Sb6Se2Te7 (Cm) by r2SCAN+D3(BJ) → unit cell volume 945.1 Å³, number of atoms in the cell 30, volume per atom 31.50 Å³
NpAg2Rb2Te4 (C2/m) by r2SCAN+rVV10 → unit cell volume (18 atoms) 594.2 Å³
Er3O3SeCl (R-3m) by vdW-DF-cx → unit cell volume (hexagonal axes) 832.8 Å³, number of atoms in the cell 48
K2GeAs2 (Ibam) by PET-MAD-S 1.6 (machine-learned potential) → unit cell volume (Z = 4) 619.8 Å³
Pt3SnSb2 (Cmcm) by HSE06 hybrid DFT → unit cell volume (Z = 4) 489.1 Å³
Pt2TaSe4STe (Cm) by r2SCAN+D3(BJ) → unit cell volume (Z = 2) 398.4 Å³
AgFe2Se2 (I4/mmm) by revTPSS → unit cell volume 168.2 Å³, number of formula units Z 2
Ta2V2WMn (P4mm) by PET-OMat-S (machine-learned potential) → unit cell volume 90.08 Å³, number of formula units Z 1
ZrAuZn2 (Cmcm) by HSE06 hybrid DFT → unit cell volume 274.7 Å³, number of formula units Z 4
TaGa (Cmcm) by DFT-LDA → unit cell volume 125.8 Å³, number of atoms in the cell 8
Y4Ga3Sn (Pmm2) by r2SCAN meta-GGA → unit cell volume (8 atoms) 198.6 Å³, volume per atom 24.82 Å³
AlScY2O6 (P-6m2) by DFT (PBEsol) → unit cell volume 125.2 Å³, number of atoms in the cell 10, volume per atom 12.52 Å³
Zn2VGe (P4/mmm) by SevenNet-l3i5 (machine-learned potential) (remark: doubtful: it relaxed to a cell whose proportions differ from the given one's by over 8%) → unit cell volume (Z = 1) 58.21 Å³
Ti2As (P-62m) by r2SCAN meta-GGA → unit cell volume (9 atoms) 143.6 Å³
FeCs2Se2 (Ibam) by HISS → unit cell volume (20 atoms) 733.4 Å³
ordered Sr0.5Ca0.5Al2 (Imm2) by r2SCAN meta-GGA → unit cell volume 287.0 Å³, number of atoms in the cell 12